First-principles data

crystal, symmetry, method, "unit cell volume (hexagonal axes, Z = 3) [Å³]", volume per atom [Å³]
TiTaC, #160, DFT-PBE, 122.8, 13.65